MACE-MPA-0 (machine-learned potential) run on OTi2Zr in Cmmm finished: unit cell volume (Z = 2) = 119.4 Å³, volume per atom = 14.92 Å³